Computed values

formula; symmetry; system; method; remark; result
Na2GeS3; P21/c, monoclinic; -; AMSET without the carriers' screening of phonons (r2SCAN's bands fitted to HSE06's, with spin-orbit coupling); -; "mobility of electrons at 600 K by AMSET 4 cm²/(V s); peak power factor with electrons at 600 K by AMSET 1.5 μW/(cm K²); Seebeck coefficient with 10¹⁹ electrons per cm³ at 600 K by AMSET -351 μV/K; peak figure of merit with electrons at 600 K for an assumed lattice 0.09; mobility of electrons at 600 K by AMSET along the second-best axis 5 cm²/(V s); rate at which polar phonons scatter electrons in the pure crystal at 600 K 442.0 per ps"
bertrandite (Be4Si2O7(OH)2); -; -; LDA; -; "elastic constant C33 231 GPa; elastic constant C44 94.2 GPa; elastic constant C66 62.6 GPa"
Tl3Ca2CeS6; C2/m, monoclinic; -; r2SCAN+rVV10; -; states at Fermi level with spin-orbit coupling 0.56 per eV per atom
CuAu2AsO4; P1; temperature: 300; PET-OMAD, anharmonic (SCPH), static frequency at 300 K, on a structure that the potential relaxed and DFT didn't; -; static frequency of the lowest optical mode at Γ at 300 K by SCPH in a learned potential 46 cm⁻¹
Y2InGaAl3Sb7; Cm, monoclinic; -; HSE06; -; calculated band gap 0.3 eV
BaCaMgSbP; Cmc21; P vacancy; r2SCAN+rVV10 with HSE06 band edges; -; emission width at 300 K (hole capture at charge 0) 0.26 eV
Ta5Mo; P2/m; -; r2SCAN; -; "width of hyperbolic range 0.00 eV; mean interband ε2 from 800 to 2500 nm 38"
InGaSe (In content 89.6%); R3m, rhombohedral; random-alloy phase; HSE06; -; "calculated band gap with spin-orbit coupling 1.17 eV; calculated gap bowing 0.29 eV"
NaAg4Cl5 (1 0 0) surface; I4/mmm, tetragonal; 5.8 Å film; mTASK; doubtful: the cells may differ in a second way, such as a distortion that only some of them made, so their differences needn't come from the stated change; surface electron affinity 2.3 eV
C2/m CuAl(001) on P63/mmc Pr(0001); -; -; r2SCAN+rVV10; -; "work of separation 2.83 J/m²; shortest distance across 2.81 Å; contact potential 1.11 eV"
Tb(SO4)F·H2O; P21/c, monoclinic; -; r2SCAN; -; elastic constant (C46) -9.8 GPa
α-alumina; -; Mg_Al; r2SCAN with HSE06 band edges; further charges may be stable; emission width at 300 K (electron capture at charge 0) 0.81 eV